{"formula": "zincblende aluminum antimonide", "xc": "RPBE+D3", "longitudinal sound speed in the polycrystalline material [km/s]": 4.718, "polycrystalline shear wave velocity [km/s]": 2.681, "θ_D from the mean sound velocity [K]": 286.6, "experiment": "longitudinal speed of sound 4.85 km/s (298 K), transverse speed of sound 2.84 km/s, Debye temperature 292 K (referred to 0 K)"}
{"formula": "orthorhombic RbNbWO₆", "sg": "P2₁2₁2₁", "case": "spin polarization neglected", "xc": "r2SCAN meta-GGA", "calculated density [g/cm^3]": 5.42, "E_coh per atom [eV per atom]": 6.19}
{"formula": "breithauptite (NiSb)", "sg": "P63/mmc", "case": "-3% uniaxial strain along [0001]", "xc": "SevenNet-l3i5 (machine-learned potential)", "lowest zone-centre optic mode frequency (negative when imaginary) [cm^-1]": 101.2}
{"formula": "kotulskite (palladium monotelluride)", "sg": "P6₃/mmc", "xc": "AM05", "near-Fermi-level density of states (DOS, window half-width ≈ 0.2 eV) [states/eV per atom]": 0.534}
{"formula": "monoclinic Pt₅Te₂Cl₈", "sg": "C2/m", "xc": "r²SCAN+D4", "magnetic moment [μB/atom]": 0.00}
{"formula": "orthorhombic Cs₂AgPdI₅", "sg": "Pmm2", "xc": "r²SCAN+rVV10", "calculated density [g/cm^3]": 5.04, "signed distance to the hull of all other phases (positive above) [meV/atom]": 20, "E_coh per atom [eV per atom]": 2.76}
{"formula": "EuAc3O4Se2", "sg": "P3m1", "xc": "r2SCAN meta-GGA", "remark": "the magnetic order is undecided", "magnetic moment [μB/atom]": 0.60}
{"formula": "LiCuO2", "sg": "Fd-3m", "xc": "r2SCAN meta-GGA", "calculated density [g/cm^3]": 4.98, "signed distance to the hull of all other phases (positive above) [meV/atom]": 23, "E_coh per atom [eV per atom]": 4.05}
{"formula": "orthorhombic IrPS", "sg": "Pmn2₁", "xc": "r2SCAN meta-GGA", "calculated density [g/cm^3]": 9.04, "signed distance to the hull of all other phases (positive above) [meV/atom]": 36, "E_coh per atom [eV per atom]": 5.34, "experiment": "IrPS (pyrite type): density 9.4 g/cm³ (298 K, X-ray density)"}
{"formula": "3R-molybdenum disulphide", "sg": "R3m", "case": "nanosheet, 2 monolayers", "xc": "rVV10", "cleaving energy [J m-2]": 0.49}
{"formula": "monoclinic ScYN₂", "sg": "C2", "xc": "DFT (PBE)", "remark": "doubtful: the gap is so narrow that the bands may be crossed or inverted", "calculated lowest direct band-gap energy E_dir [eV]": 0.627}
{"formula": "hexagonal CaZn₂Al₃", "sg": "P6/mmm", "xc": "r²SCAN, from the optical spectrum", "ω_p,intra [eV]": 6.56}